{"formula": "AuP2O6", "sg": "C2/c", "xc": "r²SCAN", "electric field gradient V_zz at P [×10²¹ V/m²]": -6.93, "P-site field-gradient asymmetry parameter": 0.67}
{"formula": "P42/mnm GeO2(100) on Fm-3m PbTe(100)", "xc": "r2SCAN+rVV10 with HSE06 band edges", "valence band offset ΔE_v (positive if lower in PbTe) [eV]": -4.49, "conduction band offset ΔE_c (positive if lower in PbTe) [eV]": -1.13}
{"formula": "NiU3O10", "sg": "No. 2", "xc": "r2SCAN+U", "bulk modulus B_0 [GPa]": 109}
{"formula": "(101)-oriented Ba2Sc2(B2O5)(BO3)2 surface", "sg": "No. 15", "case": "half a plane of ScO2 termination above BO, from the bulk band edges", "xc": "r²SCAN", "VBM depth below vacuum [eV]": 6.1}
{"formula": "cesium-I", "xc": "vdW-DF3-opt2", "remark": "from a calculation that gave no moduli", "stiffness matrix element C44 [GPa]": 1.4, "stiffness matrix element C66 [GPa]": 1.4, "measured": "C44 1.48 GPa (bcc, single crystal, 78 K)"}
{"formula": "BiMn2SnO6", "sg": "P1", "xc": "r2SCAN+U", "B/G": 2.55, "longitudinal wave speed c_L [km/s]": 5.37, "transverse elastic wave velocity v_t [km/s]": 2.72, "Debye velocity [km/s]": 3.05, "Debye temperature [K]": 390, "κ_L,min [W/m·K]": 1.1}
{"formula": "Mn4RhAu3Sb4", "sg": "No. 215", "xc": "BEEF-vdW", "formation enthalpy [eV per atom]": -0.1}
{"formula": "La2Ag5Al5", "sg": "No. 47", "xc": "r²SCAN", "elastic stiffness constant C11 [GPa]": 176, "elastic stiffness constant C12 [GPa]": 53.5, "elastic stiffness constant C13 [GPa]": 62.3, "elastic stiffness constant C22 [GPa]": 155, "elastic stiffness constant C23 [GPa]": 57.7, "elastic stiffness constant C33 [GPa]": 147}
{"formula": "C3H3N5O4", "sg": "No. 14", "xc": "r2SCAN+rVV10 shifted to the HSE06 gap", "zero-frequency electronic refractive index": 1.75, "optical dielectric constant": 3.05, "index of refraction at 589 nm": 1.79, "long-wavelength birefringence": 0.255, "optical anisotropy Δn (589 nm)": 0.285, "reciprocal dispersive power": 24}
{"formula": "La6PdSe5", "sg": "No. 12", "xc": "r2SCAN+rVV10", "remark": "metallic, and in good metals electrons carry most of the heat", "B/G": 2.22, "longitudinal wave speed c_L [km/s]": 4.20, "transverse elastic wave velocity v_t [km/s]": 2.23, "Debye velocity [km/s]": 2.49, "Debye temperature [K]": 244, "κ_L,min [W/m·K]": 0.52}
{"formula": "osmium trioxide difluoride", "sg": "No. 14", "xc": "r2SCAN+rVV10", "root-mean-square displacement of osmium atoms along a at 298 K [Å]": 0.109, "rms displacement u_rms of Os along [010] at T = 298 K [Å]": 0.098, "Os c-axis RMS displacement at 298 K [Å]": 0.107, "root-mean-square displacement of oxygen atoms along a at 298 K [Å]": 0.144, "rms displacement u_rms of O along [010] at T = 298 K [Å]": 0.128, "O c-axis RMS displacement at 298 K [Å]": 0.138}
{"formula": "YCuOSe", "sg": "P4/nmm", "case": "V on Cu's site", "xc": "r2SCAN with HSE06 band edges", "(+/0) defect level above the top of the valence band [eV]": 1.45, "(+/0) defect level below the bottom of the conduction band [eV]": 0.98, "(0/−) defect level above the top of the valence band [eV]": 1.87, "(0/−) defect level below the bottom of the conduction band [eV]": 0.55}
{"formula": "MgInGa", "sg": "F-43m", "xc": "r²SCAN", "modulus of elasticity in shear [GPa]": 27.1, "Young's modulus [GPa]": 69.2, "Poisson coefficient": 0.28, "ρ_calc [g/cc]": 5.12, "inverse volume compressibility [GPa]": 51.2, "universal elastic anisotropy index": 0.04}
{"formula": "Rb2MgAt4", "sg": "No. 139", "xc": "r2SCAN+rVV10", "m_e* (∥ ab) [m_0]": 0.26, "effective electron mass in the c direction [m_0]": 0.49}
{"formula": "Mn2NiPd9", "sg": "No. 123", "xc": "r²SCAN", "number of electrons in occupied 3d states per Mn atom": 5.4, "Mn 3d-band center vs. E_F (occupied states) [eV]": -2.91, "number of electrons in occupied 3d states per Ni atom": 8.7, "Ni 3d-band center vs. E_F (occupied states) [eV]": -1.99, "number of electrons in occupied 4d states per Pd atom": 9.3, "Pd 4d-band center vs. E_F (occupied states) [eV]": -2.77}
{"formula": "Ir2CuZn3", "sg": "No. 65", "xc": "r²SCAN", "width of the energy range where the principal components of Re ε differ in sign [eV]": 0.00, "average interband ε₂ between 800 and 2500 nm": 27}
{"formula": "Mg8TcSn7Sb16", "sg": "No. 81", "xc": "r2SCAN+rVV10", "modulus of elasticity in shear [GPa]": 17, "Young's modulus [GPa]": 45}
{"formula": "trigonal Te (10-10)/rhombohedral ZnSnO3 (11-20) heterojunction", "xc": "r2SCAN+rVV10 with HSE06 band edges", "valence band offset ΔE_v (positive if lower in ZnSnO3) [eV]": 2.87, "conduction band offset ΔE_c (positive if lower in ZnSnO3) [eV]": 0.139}
{"formula": "La2AgAuO4", "sg": "No. 3", "case": "2/2 superlattice", "xc": "GGA-PBEsol", "formation enthalpy [eV per atom]": -2.2}
{"formula": "cubic boron arsenide", "sg": "No. 216", "case": "pressure: 6 GPa", "xc": "r²SCAN", "a [Å]": 4.722, "ρ_calc [g/cc]": 5.410, "mean NN distance [Å]": 2.045, "shortest bond length from B to its first coordination sphere [Å]": 2.045, "longest B bond length in the first coordination shell [Å]": 2.045, "relative volume variation [%]": -3.856, "measured": "BAs (zincblende, F-43m) at ambient pressure: a = 4.783 Å (single crystal), density 5.22 g/cm³ (300 K)"}
{"formula": "LaMg9Pd3", "sg": "No. 12", "xc": "r²SCAN", "imaginary part of the dielectric constant due to interband transitions at 3 eV": 7.5, "imaginary part of the dielectric constant due to interband transitions at 5 eV": 3.5}
{"formula": "KPbTa2O6", "sg": "Fm-3m", "case": "-2% uniaxial strain along [110]", "xc": "OFR2", "density of states N(E) averaged over approximately E_F ± 0.2 eV [states/eV per atom]": 0.242}
{"formula": "NaTlHfF6", "sg": "No. 163", "xc": "r²SCAN", "calculated energy band gap [eV]": 5.9}
{"formula": "(100)-oriented HgCd3Se4 surface", "sg": "No. 215", "case": "Hg (out of HgCd) termination above 2 Se, from the bulk band edges", "xc": "r2SCAN+rVV10", "VBM depth below vacuum [eV]": 5.7}
{"formula": "Zr2ON2", "sg": "No. 1", "case": "C on the O site, Wyckoff site 1a, x = 0.29, y = 0.3, z = 0.82", "xc": "r2SCAN with HSE06 band edges", "remark": "further charges may be stable", "full width at half maximum of the emission band at room temperature for electron capture at charge +3 [eV]": 0.57}
{"formula": "SrPdAg3", "sg": "No. 11", "xc": "r²SCAN", "Sr 4d partial density of states at the Fermi level per eV per Sr atom": 0.38, "Pd 4d partial density of states at the Fermi level per eV per Pd atom": 0.15, "Ag 4d partial density of states at the Fermi level per eV per Ag atom": 0.035}
{"formula": "Sr2CoReO6", "sg": "No. 14", "xc": "r2SCAN+U", "width of the fully spin-polarized energy window below the VBM [eV]": 1.73, "spin splitting between the conduction band edges [eV]": 0.33}
{"formula": "Nb2FeCo3", "sg": "No. 194", "xc": "r²SCAN", "lowest Drude plasma frequency in any crystal direction [eV]": 1.82, "maximum plasma frequency over all directions [eV]": 2.10, "Fermi velocity (RMS average) [10⁵ m/s]": 1.26, "product of bulk resistivity and electron mean free path [10⁻¹⁶ Ω m²]": 18.5, "ρλ along the best axis [10⁻¹⁶ Ω m²]": 15.2, "ρλ along the worst axis [10⁻¹⁶ Ω m²]": 20.7}
{"formula": "K2Sn2S5", "sg": "C2/c", "case": "holes", "xc": "r2SCAN + spin-orbit coupling", "(PF/τ)_max (300 K) [×10¹⁰ W/(m K² s)]": 9.2, "(PF/τ)_max (900 K) [×10¹⁰ W/(m K² s)]": 21}
{"formula": "Ba2CeMnS5", "sg": "No. 36", "xc": "r2SCAN+rVV10", "formation enthalpy [eV per atom]": -2.1}
{"formula": "V2Te3", "sg": "No. 11", "xc": "r²SCAN", "resistivity–mean free path product along the worst axis [×10⁻¹⁶ Ω m²]": 310, "spin polarisation of the current [%]": 71}
{"formula": "Cu2Mn2O7", "sg": "No. 43", "xc": "r2SCAN+U shifted to the HSE06 gap", "zero-frequency electronic refractive index": 2.61, "optical dielectric constant": 6.81, "index of refraction at 589 nm": 2.97, "long-wavelength birefringence": 0.134, "optical anisotropy Δn (589 nm)": 0.200, "energy at which direct absorption first reaches 1 per micrometre [eV]": 2.48}